VTiZrS6 in #156, on the lattice of ZrTiSnS6; PBEsol+DMFT; electronic heat capacity coefficient γ: 61.182 mJ/(mol K²)